We ran r2SCAN on D019 Al₃Y and found that its volume of the unit cell (8 atoms) is 157.0 Å³.
We ran PBEsol on Na2HgO2 [I4/mmm] and found that its volume of the unit cell (10 atoms) is 154.3 Å³ and its volume per atom is 15.43 Å³.
When GeSi2As3 [C2/m] is calculated with optB86b-vdW, the volume of the unit cell is 549.8 Å³ and the number of formula units Z is 4.
We ran r2SCAN on LiAuSb (lithium gold antimonide) [P4/nmm] and found that its volume of the unit cell (Z = 2) is 134.3 Å³.
When Sn₂ZnSr₂OS₆ [P4̄2₁m] is calculated with r2SCANh, the volume of the unit cell (Z = 2) is 597.4 Å³.
When W3Sb2O12 [R32] is calculated with r2SCAN+U+rVV10, the volume of the unit cell (hexagonal axes) is 724.7 Å³ and the number of atoms in the cell is 51.
When CsPd₃Bi₅ intermetallic [P6/mmm] is calculated with r2SCAN, the volume of the unit cell is 282.1 Å³ and the number of atoms in the cell is 9.
When CuAgCdSnSTe3 [P1] is calculated with LDA, the volume of the unit cell is 224.5 Å³, the number of atoms in the cell is 8 and the volume per atom is 28.07 Å³.
When NbTa₂SiC₄ [P3m1] is calculated with PBEsol, the volume of the unit cell is 104.1 Å³ and the number of atoms in the cell is 8.
We ran PET-OMAD-S+D3(BJ) (machine-learned potential) on ZrHfS₂Se₂ [C2/m] and found that its volume of the unit cell is 517.8 Å³, its number of atoms in the cell is 24 and its volume per atom is 21.58 Å³.
We ran MACE-MPA-0 (machine-learned potential) on Cs2PdPt2Se4 [Fmmm] and found that its volume of the unit cell is 1112 Å³ and its number of formula units Z is 4.
We ran r2SCAN on HfGe₂ (hafnium germanide) [P6₂22] and found that its volume of the unit cell (9 atoms) is 158.2 Å³.
We ran PBE+U on GdCoNi₈Si₂ (gadolinium cobalt nickel silicide) [I4₁/amd] and found that its volume of the unit cell is 588.5 Å³ and its number of atoms in the cell is 48.
We ran PBEsol on RbLiSe (rubidium lithium selenide) [P4/nmm] and found that its volume of the unit cell (6 atoms) is 154.7 Å³.
We ran r2SCAN+rVV10 on Ca₂Hg₂N (calcium mercury nitride) [R3̄m] and found that its volume of the unit cell (hexagonal axes) is 328.6 Å³, its number of formula units Z is 3 and its volume per atom is 21.91 Å³.
We ran r2SCAN on β-B₂O₃ and found that its volume of the unit cell (Z = 4) is 149.0 Å³ and its volume per atom is 7.450 Å³.
When Co6CdHg2Si3 [Cmmm] is calculated with PBEsol, the volume of the unit cell (24 atoms) is 297.2 Å³.
When Ba₂InMoO₆ (barium indium molybdenum oxide) [R3̄m] is calculated with r2SCAN+U, the volume of the unit cell (hexagonal axes, 60 atoms) is 894.0 Å³.
When RuCo intermetallic [Cm] is calculated with PET-OMat-S (machine-learned potential), the volume of the unit cell (Z = 6) is 147.2 Å³.
When CdO [P42/mnm] is calculated with PBEsol, the volume of the unit cell is 136.3 Å³ and the number of formula units Z is 4.
We ran PBE on orthorhombic PtSi and found that its volume of the unit cell (Z = 4) is 122.8 Å³.
When Ga₂LiSbO₆ [R3] is calculated with r2SCAN, the volume of the unit cell (hexagonal axes) is 302.1 Å³ and the number of formula units Z is 3.
We ran PBEsol on Zr4Co2NiZn [R-3m] and found that its volume of the unit cell (hexagonal axes, Z = 3) is 387.3 Å³ and its volume per atom is 16.14 Å³.
When ScHfCuAl₃ intermetallic [R3m] is calculated with r2SCAN, the volume of the unit cell (hexagonal axes) is 300.8 Å³, the number of formula units Z is 3 and the volume per atom is 16.71 Å³.